Calculated properties

Compound; Space group; Case; Method; Remark; Result
Ti2CoPt2CuAl2; No. 115; -; r²SCAN; -; "elastic stiffness C11 311 GPa; elastic stiffness C12 80.0 GPa; elastic stiffness C13 162 GPa; elastic stiffness C33 224 GPa; elastic stiffness C44 111 GPa; elastic stiffness C66 26.8 GPa"
Bi2Ta3S6; P63/mcm; -; r²SCAN; -; "ε″ (interband, 0.5 eV) 8.2; ε″ (interband, 0.75 eV) 5.6; ε″ (interband, 1 eV) 5.4; ε″ (interband, 1.25 eV) 10; ε″ (interband, 1.5 eV) 11; ε″ (interband, 2 eV) 9.8"
CuIn2PS2; No. 119; -; r²SCAN; -; volume per atom 22.7 A^3/atom
Cr2Ir(211) slab; No. 227; nonmagnetic calculation; r²SCAN; -; surface energy γ 3.42 J/m²
IrSiTe; P21/c; -; r²SCAN; -; "electric field gradient Vzz at Si -7.15 ×10²¹ V/m²; EFG asymmetry (Si) 0.39; electric field gradient Vzz at Te -10.7 ×10²¹ V/m²; EFG asymmetry (Te) 0.56"
LaCrGeO5; No. 55; -; r2SCAN+U and HSE06; -; "ion-clamped dielectric constant 4.10; ε_ion 8.16; optical refractive index 2.03; double refraction 0.078; R (below Eg) 0.115; electronic part of the polarisability (αel) 11.6 Å³ per formula unit"
CaCdI4; No. 12; sheet, 2 ML; HSE06+D3; -; energy of cleavage 0.13 J/m²
melt-quenched amorphous (Zn0.71Mg0.29)O; -; -; r2SCAN with HSE06's shift; a learned potential made the glass; refractive index n at λ = 633 nm 1.958
La2Pd6BAs; No. 166; -; r²SCAN; -; volume per atom 18.5 A^3/atom
La3Bi2Te; No. 71; -; r2SCAN+rVV10; -; "shortest La–Bi distance 3.27 angstrom; shortest La–Te distance 3.29 angstrom"
NdZn3; No. 62; -; r²SCAN; -; "electron–phonon mass-enhancement parameter λ 0.67; proportion of the total e-ph coupling strength λ carried by the three lowest-lying branches 19 %; superconducting transition temperature neglecting 4f magnetic moments 2.5 K; superconducting transition temperature from an anisotropic calculation without 4f moments 2.5 K; McMillan Tc neglecting 4f magnetic moments 2.7 K; critical temperature Tc from the Allen–Dynes formula with the 4f electrons treated as nonmagnetic 2.8 K"
melt-quenched amorphous Hf-Ta-Si-O (cation ratio Hf:Ta:Si = 66:21:13); -; -; r2SCAN+rVV10; a learned potential made the glass; "site-averaged Hf Born charge 4.96 e; site-averaged O Born charge -2.35 e; site-averaged Si Born charge 3.63 e; site-averaged Ta Born charge 5.57 e"
SrAu5; No. 191; -; r2SCAN+rVV10; -; "ρ 14.19 g/cm^3; E_compound − E_competing phases -36 meV atom⁻¹; cohesion energy 3.96 eV per atom; DOS at EF 0.32 per eV per atom"
Mo6AgSe8; No. 148; -; OFR2; -; electronic density of states near the Fermi level (within about 0.4 eV) 0.574 states/eV per atom
Zr3Au2Al4; No. 12; -; r²SCAN; -; "real part of the dielectric constant at a wavelength of 633 nm 2.1; imaginary permittivity ε″ at 633 nm 20"
Y2GaGe; P21/m; -; r²SCAN; -; "Ge NQCC (absolute value) 23.8 MHz; highest Ge NQR frequency 3.95 MHz"